Y5Cu3 intermetallic (P4/mmm, tetragonal), (100) surface plane, top layer Y2Cu2, then Y3Cu by DFT (r2SCAN) -> work function φ 3.50 eV